cubic rubidium calcium trifluoride by r2SCAN0 → unit cell volume (5 atoms) 87.40 Å³
tetragonal Bi₂OSe₂ (No. 129) by PBE+D3(BJ) → unit cell volume 238.3 Å³, number of formula units Z 2
tetragonal LaRh₂NiB (No. 123) by DFT-HSE06 → unit cell volume 73.35 Å³, number of atoms in the cell 5, volume per atom 14.67 Å³
hexagonal MgHf₄InN₂ (No. 187) by rVV10 → unit cell volume (8 atoms) 138.9 Å³
L12 PtCu₃ by DFT-PBEsol → unit cell volume (4 atoms) 49.23 Å³, volume per atom 12.31 Å³
GaAlF6 (P312) by PBE0 → unit cell volume (8 atoms) 83.60 Å³
rhombohedral In₃GaSb₃P (No. 160) by PET-MAD-S 1.6 (machine-learned potential) → unit cell volume (hexagonal axes, 24 atoms) 741.9 Å³, volume per atom 30.91 Å³
triclinic Ag₅Au₃O₈ (No. 2) by DFT-r2SCAN → unit cell volume (16 atoms) 242.2 Å³
rhombohedral BaRh₂Sb (No. 166) by SG4 → unit cell volume (hexagonal axes, 12 atoms) 286.4 Å³, volume per atom 23.87 Å³
Ru2CoPt4Cu (P4/mmm) by DFT-HSE06 (remark: doubtful) → unit cell volume (8 atoms) 115.8 Å³
monoclinic Ag₃In(PO₄)₂ (No. 12) by r2SCAN+rVV10 → unit cell volume (28 atoms) 346.9 Å³
rhombohedral ordered Zn₀.₂₅Hg₀.₇₅Te (No. 160) by DFT-HSE06 → unit cell volume (hexagonal axes) 808.6 Å³, number of atoms in the cell 24, volume per atom 33.69 Å³
Ba4ZnGa12Ge4P6 (I-43m) by DFT-r2SCAN → unit cell volume 1183 Å³, number of formula units Z 2, volume per atom 21.91 Å³
Zr4Fe6CoAl (P-3m1) by DFT-r2SCAN → unit cell volume (12 atoms) 180.2 Å³
tetragonal WNb₆Pd (No. 139) by DFT-HSE06 → unit cell volume 274.8 Å³, number of formula units Z 2
orthorhombic YBiO₂Se (No. 63) by DFT-HSE06 → unit cell volume (Z = 4) 357.2 Å³
monoclinic AuTeI (No. 14) by DFT-HSE06 → unit cell volume (Z = 4) 440.0 Å³, volume per atom 36.67 Å³
monoclinic CdZn₂Te₃ (No. 9) by DFT-r2SCAN → unit cell volume (Z = 4) 735.1 Å³
rhombohedral Ta₂InC (No. 160) by DFT-r2SCAN → unit cell volume (hexagonal axes, Z = 3) 185.7 Å³, volume per atom 15.47 Å³
triclinic (NS₂F₄)(AsF₆) (No. 1) by r2SCAN+D4 → unit cell volume (Z = 1) 203.1 Å³
rhombohedral lithium pentaferrite (LiFe₅O₈) (No. 166) by r2SCAN+U → unit cell volume (hexagonal axes) 434.7 Å³, number of formula units Z 3
anatase-type ZrO2 (I41/amd) by SCAN+rVV10 → unit cell volume (Z = 4) 171.3 Å³, volume per atom 14.28 Å³
cubic Mn₃RhB (No. 221) by DFT-r2SCAN → unit cell volume 63.70 Å³, number of formula units Z 1, volume per atom 12.74 Å³
GeSn2S3Se3 (R3) by HSE06+D3(BJ) → unit cell volume (hexagonal axes, 27 atoms) 597.4 Å³